## Rh(SH)S (space group R3m)
r2SCAN+rVV10 results
conventional cell volume (hexagonal axes, Z = 3): 193.1 Å³

## CrFeSiGe (space group No. 4)
MACE-MPA-0 (machine-learned potential) results
conventional cell volume (8 atoms): 99.62 Å³